Y₄AlSe₂ [Cmcm] / r2SCAN+rVV10 / partial DOS of Y 4d states at EF per eV and Y atom: 0.94 / partial DOS of Al 3p states at EF per eV and Al atom: 0.20 / partial DOS of Se 4p states at EF per eV and Se atom: 0.051
ScIr₃ [I4/mmm] / r2SCAN / partial DOS of Sc 3d states at EF per eV and Sc atom: 0.32 / partial DOS of Ir 5d states at EF per eV and Ir atom: 0.57
LiSc₂Mg₅ [I4/mmm] / r2SCAN / partial DOS of Sc 3d states at EF per eV and Sc atom: 1.58
Ti₃Co₂Sn₃ [P-62m] / r2SCAN / partial DOS of Ti 3d states at EF per eV and Ti atom: 0.97 / partial DOS of Co 3d states at EF per eV and Co atom: 0.65 / partial DOS of Sn 5s states at EF per eV and Sn atom: 0.032 / partial DOS of Sn 5p states at EF per eV and Sn atom: 0.21
La3PtGa3 [Imm2] / r2SCAN / partial DOS of La 5d states at EF per eV and La atom: 1.12 / partial DOS of La 4f states at EF per eV and La atom: 0.11 / partial DOS of Pt 5d states at EF per eV and Pt atom: 0.39 / partial DOS of Ga 4s states at EF per eV and Ga atom: 0.025 / partial DOS of Ga 4p states at EF per eV and Ga atom: 0.71
SrAu8Al4 [I4/mmm] / r2SCAN / partial DOS of Sr 4d states at EF per eV and Sr atom: 0.49 / partial DOS of Au 5d states at EF per eV and Au atom: 0.10 / partial DOS of Al 3p states at EF per eV and Al atom: 0.34
Na₃Cl [P4/mmm] / r2SCAN+rVV10 / partial DOS of Cl 3p states at EF per eV and Cl atom: 0.043
CuS₂ [R-3m] / r2SCAN / partial DOS of Cu 3d states at EF per eV and Cu atom: 0.34 / partial DOS of S 3p states at EF per eV and S atom: 0.43